DFT results

[PBEsol] Au2Ge (Fm-3m): formation energy = 0.1 eV/atom
[r2SCAN] MgV2Ru3 (P4/mmm): formation energy = -0.4 eV/atom
[r2SCAN+rVV10] C15H11NO (P-1): formation energy = -0.1 eV/atom
[r2SCAN+rVV10] Tl2GaPaCl8 (P2/m): formation energy = -1.6 eV/atom
[r2SCAN] AgCuRhO4 (Imma): formation energy = -0.6 eV/atom
[r2SCAN] NaSeO4 (P-1): formation energy = -1.0 eV/atom
[r2SCAN] TaRhPd6 (I4/mmm): formation energy = -0.3 eV/atom
[LDA] Li2ZnGeS4 (I-42m): formation energy = -1.0 eV/atom
[revTPSS] NaInSe2 (R-3m): formation energy = -0.9 eV/atom
[HSE06] Er2O2Se (P-3m1): formation energy = -3.3 eV/atom
[r2SCAN+rVV10] KTlZnI4 (P21/m): formation energy = -1.0 eV/atom
[r2SCAN] Ba2Ca3InAl5 (P-6m2): formation energy = -0.4 eV/atom
[r2SCAN] Ba3In2Sn3 (Cmcm): formation energy = -0.7 eV/atom
[r2SCAN+U] Co2VO4 (Cm): formation energy = -1.8 eV/atom
[r2SCAN+rVV10] VHSe (P21/m): formation energy = -0.5 eV/atom
[r2SCAN+rVV10] K2Cu2Cl7 (P-1): formation energy = -1.3 eV/atom